First-principles data

Crystal, Symmetry, Method, Result
V2SnO6, C2/c, r2SCAN, volume of the conventional unit cell (36 atoms) 407.6 Å³
orthorhombic Mo₂CoB₂, "Immm, #71", r²SCAN+rVV10, cell volume V (10 atoms) 100.8 Å³
tetragonal LaIr₂Si₂, "I4/mmm, #139", r²SCAN+rVV10, cell volume 174.9 Å³; number of atoms in the cell 10
Hf2TiN, Cmmm, r2SCAN, unit cell volume (8 atoms) 131.1 Å³
orthorhombic LaRuGa₄, "Cmcm, #63", r2SCAN, unit cell volume (Z = 4) 459.4 Å³
orthorhombic Ta₂CuAl, "Pmmm, #47", r2SCAN, unit cell volume (Z = 1) 62.81 Å³
monoclinic Ra₂Mg₂SbPH₂, "Pm, #6", HSE06, unit cell volume 199.0 Å³; number of formula units Z 1
tetragonal BaSrHf₂O₆, "P4/mmm, #123", PET-OMAD-S (machine-learned potential), cell volume V (10 atoms) 140.3 Å³; volume per atom 14.03 Å³
rhombohedral Al₂NP, "R3m, #160", MACE-MPA-0 (machine-learned potential), "unit-cell volume (hexagonal axes, Z = 3) 181.9 Å³"
Ca2FeWO6, P1, r²SCAN+U, cell volume (Z = 1) 120.0 Å³
orthorhombic Sn₂OClF, "Cmme, #67", r²SCAN+rVV10, unit-cell volume 380.0 Å³; number of atoms in the cell 20
monoclinic CsRb₅BaBi₄Zr₄O₁₈, "P2/m, #10", r2SCAN, cell volume V (Z = 1) 640.5 Å³; volume per atom 19.41 Å³
cubic Pd₇Al, "Fm3̄m, #225", rev-vdW-DF2, unit-cell volume (32 atoms) 478.5 Å³
trigonal WSbAsSe₂, "P312, #149", optB88-vdW, unit cell volume (60 atoms) 1577 Å³
monoclinic Sb₂As₂Se₃Te₃, "Pm, #6", LDA, volume of the conventional unit cell (20 atoms) 552.6 Å³
tetragonal Nd₂CuO₄, "I4/mmm, #139", SevenNet-l3i5 (machine-learned potential), cell volume (Z = 2) 194.8 Å³